First-principles data

| compound | symmetry | system | theory | surface energy [J/m²] | experiment |
|---|---|---|---|---|---|
| hexagonal Ni3 Ru1 Sc2(0001) | P63/mmc, no. 194 | - | r2SCAN | 2.11 | - |
| hexagonal As1 Ca1(11-22) | P-62m, no. 189 | - | r2SCAN+rVV10 | 0.94 | - |
| orthorhombic Mn1 S4 Y2(130) | Cmc21, no. 36 | - | r2SCAN | 0.60 | - |
| α-Zr | P63/mmc | (10-10) surface, ending in Zr over Zr | r2SCAN | 1.82 | Zr (α (hcp), P63/mmc): mean surface energy 1.9 J/m² |
| hexagonal B2 Sc2 Se1(10-12) | P-6m2, no. 187 | - | r2SCAN | 1.26 | - |
| trigonal As1 N1 Sn1 Th1(0001) | P-3m1, no. 164 | - | r2SCAN+rVV10 | 0.28 | - |
| hexagonal N2 Po1 Zr2(0001) | P63/mmc, no. 194 | - | r2SCAN | 0.49 | - |
| YbB6 | Pm-3m | (100) surface, ending in half a plane of Yb over B | r2SCAN | 2.61 | - |
| BaCu | R-3m | (11-20) surface, 4.4 Å film | r2SCAN | 0.53 | - |
| BiSbS3 | Pnma | (301) surface | r2SCAN+rVV10 | 0.34 | - |
| BaPbS4 | I4 | (112) surface | r2SCAN | 0.36 | - |
| InRhF6 | R-3 | (01-15) surface | r2SCAN | 1.06 | - |